DFT results

CuNi₆O₁₂ (I4₁/amd)
functional: DFT (r2SCAN)
unit-cell volume (Z = 4): 762.3 Å³

Cu₆Zr₅ (Cmmm)
functional: DFT (r2SCAN)
conventional cell volume (22 atoms): 370.9 Å³

HfO₆Zr₅ (P6̄2m)
functional: DFT (PBEsol)
conventional cell volume: 150.6 Å³
number of atoms in the cell: 12

Al₄CaZn (F4̄3m)
functional: DFT-LDA
unit-cell volume (24 atoms): 446.9 Å³

CaIrZn (Imma)
functional: PET-OMAD-S (machine-learned potential)
conventional cell volume (12 atoms): 209.4 Å³

BCo₂Ni₂ (Ibam)
functional: DFT (r2SCAN)
unit cell volume (20 atoms): 191.6 Å³

HLaO (R3̄m)
functional: hybrid DFT (HSE06)
volume of the unit cell (hexagonal axes, 18 atoms): 280.9 Å³

PdSSe (Pca2₁)
functional: rVV10
unit cell volume: 255.8 Å³
number of atoms in the cell: 12

LaMg₂Pt₂ (P4/mmm)
functional: MS2
unit cell volume (Z = 1): 105.2 Å³

alpha-P4S3 (Pnma)
functional: PBE0
remark: it relaxed far from the starting structure
volume of the conventional unit cell: 1842 Å³
number of atoms in the cell: 56

Cd₂O₅U (C2/c)
functional: DFT (r2SCAN)
unit cell volume: 468.5 Å³
number of formula units Z: 4
volume per atom: 14.64 Å³

BaBr₆LaNa (P3)
functional: DFT (r2SCAN)
unit cell volume (Z = 1): 277.2 Å³
volume per atom: 30.80 Å³

Ca₂MoO₅ (C2)
functional: DFT (r2SCAN)
unit-cell volume (Z = 2): 240.5 Å³

HfIrSi (Pnma)
functional: DFT (r2SCAN)
unit cell volume: 188.2 Å³
number of formula units Z: 4

RhSbTe (Pmn2₁)
functional: MACE-MPA-0 (machine-learned potential)
cell volume V (Z = 2): 140.9 Å³

Cr₂N (P3̄1m)
functional: DFT (r2SCAN)
cell volume: 92.61 Å³
number of formula units Z: 3

AsCN₄Ta₆ (Pm)
functional: MACE-MPA-0 (machine-learned potential)
unit cell volume (12 atoms): 153.2 Å³
volume per atom: 12.76 Å³

Au4Cu2Ga (I4/mmm)
functional: DFT (r2SCAN)
cell volume (Z = 2): 230.7 Å³
volume per atom: 16.48 Å³

C15 Zn₂Zr
functional: PBE+D3
cell volume V: 387.6 Å³
number of atoms in the cell: 24

CrCsO₄Y (Pbcm)
functional: PBE+U
unit cell volume: 436.0 Å³
number of formula units Z: 4

KBiSTe (Cm)
functional: PET-OMAD-S+D3(BJ) (machine-learned potential)
unit cell volume: 952.3 Å³
number of atoms in the cell: 32

As₂Ga₂In₃P₃ (R3m)
functional: MACE-MPA-0 (machine-learned potential)
volume of the conventional unit cell (hexagonal axes): 766.6 Å³
number of formula units Z: 3
volume per atom: 25.55 Å³

B₆Ce (Pm3̄m)
functional: BLYP
unit cell volume: 71.75 Å³
number of formula units Z: 1
volume per atom: 10.25 Å³

AuLa₂Zn (P4/mmm)
functional: PET-OMat-S (machine-learned potential)
unit cell volume (Z = 1): 107.2 Å³

BiPSn₁₃Te₁₃ (R3)
functional: HSEsol
cell volume (hexagonal axes, Z = 3): 2582 Å³

In₂OY₄ (P2₁/m)
functional: DFT (PBEsol)
volume of the unit cell (Z = 2): 356.0 Å³

Zr3W3Sb4Te10 (R3m)
functional: r²SCAN+rVV10
volume of the conventional unit cell (hexagonal axes, Z = 3): 1460 Å³

O₆SbScSn (P312)
functional: DFT (r2SCAN)
unit cell volume (9 atoms): 107.7 Å³
volume per atom: 11.97 Å³

Bi₂Pt₃Se₂ (I2₁3)
functional: DFT (PBEsol)
unit cell volume: 618.2 Å³
number of atoms in the cell: 28
volume per atom: 22.08 Å³

ordered ScZn₀.₇₅Mg₀.₂₅ (R3̄m)
functional: PET-MAD-S 1.6 (machine-learned potential)
cell volume V (hexagonal axes): 470.2 Å³
number of atoms in the cell: 24

Ni₄PtTi₅ (P4/mmm)
functional: r²SCAN+rVV10
unit cell volume: 136.2 Å³
number of formula units Z: 1

VPBr (P3m1)
functional: PBE+D3(BJ)
unit cell volume (3 atoms): 56.44 Å³